crystal  symmetry  functional  remark  total spin moment [μB per formula unit]
SrMgFe2  I4/mmm  r²SCAN  the magnetic order is undecided  5.30
SrCN2  I4/mcm  HSEsol  -  0.00